DFT results

DFT-r2SCAN predicts that trigonal Rh3MgY2 [P-3m1] has a reflectance (450 nm) of 39 %, a reflectance (550 nm) of 53 %, a reflectance (633 nm) of 61 % and a reflectance (650 nm) of 62 %.
DFT-r2SCAN predicts that hexagonal InSc4N2S [P-6m2] has a reflectance (450 nm) of 37 %, a reflectance (550 nm) of 39 %, a reflectance (633 nm) of 42 % and a reflectance (650 nm) of 43 %.
DFT-r2SCAN gives Mn5Rh3 [Cmmm] a reflectance (450 nm) of 59 %, a reflectance (550 nm) of 59 %, a reflectance (633 nm) of 60 % and a reflectance (650 nm) of 60 %.
DFT-r2SCAN predicts that β-Ti3Au [Pm-3n] has a reflectance (450 nm) of 50 %, a reflectance (550 nm) of 61 %, a reflectance (633 nm) of 71 % and a reflectance (650 nm) of 71 %.
DFT-r2SCAN gives hexagonal Zr2Se [P6_3/mmc] a reflectance (450 nm) of 43 %, a reflectance (550 nm) of 49 %, a reflectance (633 nm) of 49 % and a reflectance (650 nm) of 49 %.
DFT-r2SCAN gives Ta2NbIr3 [Imma] a reflectance (450 nm) of 56 %, a reflectance (550 nm) of 51 %, a reflectance (633 nm) of 52 % and a reflectance (650 nm) of 53 %.
DFT-r2SCAN gives hexagonal PdHf5Sb3 [P6_3/mcm] a reflectance (450 nm) of 45 %, a reflectance (550 nm) of 53 %, a reflectance (633 nm) of 54 % and a reflectance (650 nm) of 54 %.
DFT-r2SCAN predicts that Ca3Cu2Zn2Si4 [Immm] has a reflectance (450 nm) of 43 %, a reflectance (550 nm) of 35 %, a reflectance (633 nm) of 42 % and a reflectance (650 nm) of 43 %.
DFT-r2SCAN gives orthorhombic Fe3Mn5 [Cmmm] a reflectance (450 nm) of 54 %, a reflectance (550 nm) of 62 %, a reflectance (633 nm) of 62 % and a reflectance (650 nm) of 62 %.
DFT-r2SCAN gives CsCl-type PdY a reflectance (450 nm) of 34 %, a reflectance (550 nm) of 48 %, a reflectance (633 nm) of 61 % and a reflectance (650 nm) of 61 %.
DFT-r2SCAN gives cubic Al20Ti2La [Fd-3m] a reflectance (450 nm) of 66 %, a reflectance (550 nm) of 71 %, a reflectance (633 nm) of 73 % and a reflectance (650 nm) of 74 %.
DFT-r2SCAN gives cubic Na (elemental sodium) [Im-3m] a reflectance (450 nm) of 94 %, a reflectance (550 nm) of 96 %, a reflectance (633 nm) of 96 % and a reflectance (650 nm) of 97 %.
DFT-r2SCAN gives monoclinic Au2PdCa8 [C2/m] a reflectance (450 nm) of 62 %, a reflectance (550 nm) of 69 %, a reflectance (633 nm) of 70 % and a reflectance (650 nm) of 71 %.
DFT-r2SCAN predicts that Pt2Te [C2/m] has a reflectance (450 nm) of 57 %, a reflectance (550 nm) of 61 %, a reflectance (633 nm) of 63 % and a reflectance (650 nm) of 64 %.
r2SCAN+rVV10 predicts that monoclinic BiSb2 [C2/m] has a reflectance (450 nm) of 59 %, a reflectance (550 nm) of 54 %, a reflectance (633 nm) of 54 % and a reflectance (650 nm) of 53 %.
DFT-r2SCAN gives rhombohedral RuCr2C [R3m] a reflectance (450 nm) of 68 %, a reflectance (550 nm) of 69 %, a reflectance (633 nm) of 68 % and a reflectance (650 nm) of 68 %.
DFT-r2SCAN gives tetragonal Al8Fe4Yb [I4/mmm] a reflectance (450 nm) of 47 %, a reflectance (550 nm) of 47 %, a reflectance (633 nm) of 49 % and a reflectance (650 nm) of 49 %.
DFT-r2SCAN gives tetragonal SnIr4Sr2Ge3 [P-4m2] a reflectance (450 nm) of 50 %, a reflectance (550 nm) of 51 %, a reflectance (633 nm) of 57 % and a reflectance (650 nm) of 59 %.
DFT-r2SCAN predicts that cubic Sn4Co4Sr3 [I-43m] has a reflectance (450 nm) of 47 %, a reflectance (550 nm) of 47 %, a reflectance (633 nm) of 53 % and a reflectance (650 nm) of 54 %.
DFT-r2SCAN predicts that YNi8In3 [R3m] has a reflectance (450 nm) of 46 %, a reflectance (550 nm) of 55 %, a reflectance (633 nm) of 64 % and a reflectance (650 nm) of 65 %.
DFT-r2SCAN predicts that monoclinic GaInAg4 [C2/m] has a reflectance (450 nm) of 71 %, a reflectance (550 nm) of 71 %, a reflectance (633 nm) of 70 % and a reflectance (650 nm) of 70 %.
DFT-r2SCAN predicts that CuZnSe2 [Pmn21] has a reflectance (450 nm) of 10 %, a reflectance (550 nm) of 4 %, a reflectance (633 nm) of 25 % and a reflectance (650 nm) of 32 %.
DFT-r2SCAN gives C14 zirconium dialuminide a reflectance (450 nm) of 54 %, a reflectance (550 nm) of 54 %, a reflectance (633 nm) of 54 % and a reflectance (650 nm) of 55 %.
DFT-r2SCAN gives orthorhombic Al2Cu3Ba [Cmcm] a reflectance (450 nm) of 49 %, a reflectance (550 nm) of 54 %, a reflectance (633 nm) of 54 % and a reflectance (650 nm) of 54 %.